Computed values

Formula & Space group & Case & Functional & Remark & Surface energy per unit area [J m⁻²] \\
\hline
Hf$_{2}$IrAl$_{3}$ & R-3m, No. 166 & (11-20)-oriented surface & DFT (r2SCAN) & - & 2.08 \\
TiNi2Sn & Fm-3m & (110) surface, 8.5 Å film & SevenNet-l3i5 (machine-learned potential) & - & 1.03 \\
Ag2AuSiS4 & I-42m & (001) surface, ending in half a plane of Ag over 2 S & DFT (r2SCAN) & - & 0.31 \\
RbLaIr$_{4}$Ge$_{2}$Si$_{2}$ & P4/mmm, No. 123 & (0 0 1)-oriented surface & DFT (r2SCAN) & - & 0.37 \\
K$_{2}$Na$_{2}$IrO$_{4}$ & P2$_{1}$/c, No. 14 & (0 1 0)-oriented surface, terminated by 2 O over 2 Na & DFT (r2SCAN) & - & 0.68 \\
ZrIr$_{2}$Si & Cmcm, No. 63 & (0 0 1)-oriented surface, 3.4 Å thin film & hybrid DFT (HSE06) & doubtful: it includes the strain energy of another functional's geometry & 3.23 \\
VCoSi & Pnma, No. 62 & (0 1 3)-oriented surface & DFT (r2SCAN) & - & 2.67 \\
MgRu2O6 & P42/mnm & (110) surface, ending in 2 O over O & DFT (r2SCAN) & - & 1.15 \\
Au$_{3}$Ag$_{8}$ & C2/m, No. 12 & (1 0 0)-oriented surface, 13.1 Å thin film & hybrid DFT (HSE06) & doubtful: it includes the strain energy of another functional's geometry & 0.95 \\
LiMg$_{2}$Ag$_{2}$ & Cmcm, No. 63 & (0 2 1)-oriented surface & DFT (r2SCAN) & - & 0.91 \\
Cu2Ga4O7 & C2/m & (100) surface & r²SCAN+U & - & 0.67 \\
GaAl2N3 & Cm & (111) surface & r²SCAN+rVV10 & - & 2.44 \\